Computed values

Crystal  Space group  Functional  Result
Na5Ca2Al(PO4)4  Cc, No. 9  r2SCAN meta-GGA  unit cell volume (Z = 4) 1401 Å³
PbSb2S4  R-3m, No. 166  rev-vdW-DF2  conventional cell volume (hexagonal axes, 21 atoms) 525.0 Å³